Crystal, Symmetry, System, Functional, Remark, Mean electron mass [electron masses], experiment
Na2O, Fm-3m, -, DFT (PBEsol), -, 0.32, -
zinc-blende gallium arsenide, -, "[110], [001] shear strain component = +1.5%", PBE+D3, doubtful: the gap is so narrow that the bands may be inverted, 0.02, "unstrained GaAs (zincblende, F-43m): electron mass = 0.07 m_e"
WMoSe2Te2, P-6m2, -, r2SCAN meta-GGA, -, 0.47, -
monoclinic Tl2MgZrS4, "C2/c, monoclinic", -, r2SCAN meta-GGA, -, 0.91, -
tetragonal InGa2AlAs4, "P-4m2, tetragonal", in the unit cell of InGa2AlP4, DFT-LDA, -, 0.29, -
zinc-blende boron phosphide, "F-43m, cubic", (001)-plane biaxial strain: +1.2%, PBEsol+D3(BJ), -, 0.31, "unstrained BP (zincblende, F-43m): electron mass = 0.67 m_e (300 K)"
tetragonal beryllium sulfate, "I-4, tetragonal", (001)-plane biaxial strain: -1.2%, GLLB-SC, -, 0.65, -
3C-silicon carbide, -, +1% strain applied along the [110] axis, revPBE+D3(BJ), doubtful: the result may have an error that comes from the set-up or the analysis, 0.30, "unstrained SiC (zincblende, F-43m): electron mass = 0.31 m_e"
trigonal BaAlGeH, "P3m1, trigonal", (0001)-plane biaxial strain: +2%, DFT (PBE), -, 0.25, -
trigonal TiSiC2, "P3m1, trigonal", -, WC, doubtful, 0.27, -
TlCrGeS4, Pm, -, r2SCAN meta-GGA, -, 0.87, -
tetragonal ordered W0.5Mo0.5O3, "P4mm, tetragonal", -, r²SCAN+D4, -, 0.24, -
ScInN2, P2/m, -, DFT-LDA, -, 0.49, -
demicheleite-(I) (BiSI), Pnma, -, r²SCAN+rVV10, -, 0.41, -
monoclinic Al3B5N8, "Cm, monoclinic", +2% strain applied along the [100] axis, optB88-vdW, -, 0.42, -
InCl, Fm-3m, -, r2SCAN meta-GGA, -, 0.31, -
rhombohedral boron subphosphide, "R-3m, rhombohedral", "+2.4% equibiaxial strain in (0001), other strain components zero", r2SCAN meta-GGA, -, 0.36, -
tetragonal barium trisulfide, "P-42_1m, tetragonal", -, DFT (PBEsol), -, 0.54, -
zinc-blende aluminum arsenide, -, (111)-plane biaxial strain: +2%, DFT (PBE), -, 0.33, "unstrained AlAs (F-43m): electron mass = 0.71 m_e (density-of-states, X minimum)"
zinc-blende cadmium telluride, "F-43m, cubic", (001)-plane biaxial strain: +0.5%, SCAN, -, 0.08, "unstrained CdTe (zincblende, F-43m): electron mass = 0.11 m_e (300 K)"
monoclinic Ag2GaSe2I, "Cc, monoclinic", -, r²SCAN+rVV10, -, 0.20, -
tetragonal ordered Ga0.5Al0.5P, "P-4m2, tetragonal", (100)-plane biaxial strain: -2.4%, r²SCAN+D3(BJ), -, 0.37, -
trigonal MgZn2As2, "P-3m1, trigonal", -, r2SCAN meta-GGA, -, 0.19, -
NaAgY2S4, Imma, -, r2SCAN meta-GGA, -, 0.66, -
magnesium aluminate spinel, "Fd-3m, cubic", -, DFT (PBEsol), -, 0.37, -
tetragonal LiAlGeO4, "I-4, tetragonal", -, WC, -, 0.46, -
tetragonal ordered Mg0.5Zn0.5O, "P4/mmm, tetragonal", -, PBE+D3(BJ), -, 0.23, -
zinc-blende Si0.5Ge0.5, "F-43m, cubic", (001)-plane biaxial strain: -0.5%, DFT (PBE), -, 0.27, -
tetragonal InBN2, "P-4m2, tetragonal", -, DFT (PBE), -, 0.16, -
TiNiSi, F-43m, -, SCAN, -, 0.90, -
ringwoodite (magnesium orthosilicate), -, +1.6% strain applied along the [001] axis, LAK, -, 0.40, -
hexagonal tungsten disulfide, "P-6m2, hexagonal", -, r²SCAN+D4, -, 0.58, -